Calculated properties

Calculations on Nb$_2$TaSi$_6$ [I2$_1$2$_1$2$_1$] (ordered I212121 structure with 33% unlike-atom pairs) with PBEsol+DMFT yield a Sommerfeld coefficient of 8.181 mJ/(mol K²).

With DFT (r2SCAN), we obtain for CaFe2O4-type Ho$_2$BaO$_4$ a Cv (T = 50 K) of 32.9 J/(mol K), a Cv (T = 100 K) of 74.9 J/(mol K), a Cv (T = 200 K) of 126.0 J/(mol K), a Cv (T = 298 K) of 148.4 J/(mol K), a Cv (T = 600 K) of 167.3 J/(mol K) and a Cv (T = 1000 K) of 171.5 J/(mol K).

With DFT (r2SCAN), we obtain for Au$_4$Rb$_6$F [P4/mnc] an energy above hull (E$_{hull}$) of 11 meV atom⁻¹, a crystal binding energy relative to isolated atoms of 2.49 eV atom⁻¹, a density of states at the Fermi level of 0.35 per eV per atom, a Sommerfeld parameter γ from the bare DOS at E$_F$ of 9.0 mJ/(mol K²), a ρ$_{calc}$ of 5.61 g/cc and a ΔE$_f$ with SOC of -0.723 eV atom⁻¹.

Calculations on cubic Sm4MgGa6Al6 [No. 229] with r2SCAN, quasi-harmonic to first order, at constant pressure, with the electrons' part, if any yield a heat capacity at constant pressure at room temperature (r2SCAN) of 413 J/(mol K).